Computed values

## SrAu3Ge (space group P4/nmm, No. 129)
r2SCAN results
highest mode slope: 5.8 cm-1/GPa
highest mode Gruneisen parameter: 2.00
least Gruneisen parameter of modes from 50 cm-1: 0.7
bulk modulus: 78 GPa